formula & space group & method & remark & result \\
\hline
AgCu4Pt2Ru & No. 166 & GAM & another spin order may be lower & total magnetic moment 2.30 μB/formula unit \\
FePRe & No. 189 & r2SCAN meta-GGA & - & magnetic moment 0.00 μB per formula unit \\
SrSc2ZrS6 & P-31m & r2SCAN meta-GGA & - & total spin moment 0.00 μB/formula unit \\
B4CeTa4 & No. 59 & DFT (PBE) & - & total magnetic moment 0.00 μB per formula unit \\
As2BaZn2 & No. 164 & r2SCAN meta-GGA & - & total spin moment 0.00 μB per formula unit \\
lead(IV) sulfide & No. 205 & r2SCAN+rVV10 & - & magnetic moment per formula unit 0.00 μB \\
CoLu2Sn4 & No. 63 & DFT (PBE) & - & total magnetic moment 0.00 μB per formula unit \\
CoFe6NiPt2 & No. 99 & HSEsol & another spin order may be lower & net magnetic moment 22.26 μB/formula unit \\
O6SnTi2 & No. 136 & r2SCAN meta-GGA & - & net magnetic moment per f.u. 0.00 μ_B \\
RuSnTa & No. 216 & r2SCAN meta-GGA & - & total spin moment 0.00 μB/formula unit \\
AuNb12Sn3 & No. 47 & r2SCAN meta-GGA & - & net magnetic moment 0.53 μB/formula unit \\
Ag2CuO4P & No. 15 & r2SCAN+rVV10 & the magnetic order is undecided & magnetic moment 0.93 μB per formula unit \\
SnGeO4 & P2/c & r2SCAN+rVV10 & - & magnetic moment 0.00 μB per formula unit \\
TlPbZrTaO6 & Aem2 & HSE06 hybrid DFT & - & total spin moment per formula unit 0.00 μB \\
BiGdPd & No. 216 & revPBE+D3 & in its own antiferromagnetic order & magnetic moment 0.00 μB per formula unit \\
zirconium pentatelluride & No. 63 & optB86b-vdW & - & magnetic moment 0.00 μB/formula unit \\
Re2Ta & No. 139 & DFT (PBE) & - & total magnetic moment 0.00 μB per formula unit \\
GeNa2O4Zn & No. 7 & HSE06 hybrid DFT & - & total magnetic moment 0.00 μB/formula unit \\
Cu3O4 & No. 14 & r2SCAN meta-GGA & the magnetic order is undecided & total magnetic moment 0.8 μB per formula unit \\
Eu2F7Rb & No. 65 & r2SCAN meta-GGA & - & total spin moment per formula unit 0.00 μB \\
BaBeSi & No. 187 & r2SCAN+rVV10 & - & magnetic moment 0.00 μB per formula unit \\
NaSrCdBi & F-43m & r2SCAN meta-GGA & - & magnetic moment 0.00 μB/formula unit \\
Cd7Mg8S8Se8Zn & No. 8 & HSEsol & - & net magnetic moment 0.00 μB per formula unit \\
hexagonal GeMn3 & - & r2SCANh & - & magnetic moment 3.97 μB/formula unit \\
LiO2Tl3 & No. 2 & r2SCAN meta-GGA & - & magnetic moment 0.00 μB per formula unit \\
CoO4Ti2 & No. 227 & r2SCAN meta-GGA & another spin order may be lower & magnetic moment per formula unit 1.01 μB \\
NiNb7V7AsO32 & P1 & r2SCAN+U & - & net magnetic moment 1.00 μB/formula unit \\
Na3Ca2NpS6 & C2/m & r2SCAN meta-GGA & - & total magnetic moment 2.00 μB per formula unit \\
monoclinic silver orthovanadate & - & r2SCAN meta-GGA & - & total magnetic moment per formula unit 0.00 μB \\
CaCu2O4 & No. 141 & r2SCAN+U+rVV10 & - & magnetic moment 0.00 μB/formula unit \\
cubic spinel zinc indate & - & HSEsol & - & net magnetic moment 0.00 μB per formula unit \\
ε-HfH2 & I4/mmm & r2SCAN meta-GGA & - & magnetic moment 0.00 μB per formula unit \\